DFT results

Compound & Space group & Theory & Remark & Result \\
\hline
TiWRuAg & P4mm & LDA & doubtful: it includes the strain energy of another functional's geometry & formation energy per atom 0.05 eV/atom \\
U2Os2C & P4/mmm & the learned potential PET-OMATPES, at its own relaxed structure and not DFT's & - & V (MLIP-relaxed) 16.97 Å³ per atom; ML-potential formation energy at its own relaxed geometry -0.155 eV/atom; ML-potential energy above competing phases at the potential's own optimised structure 107 meV per atom \\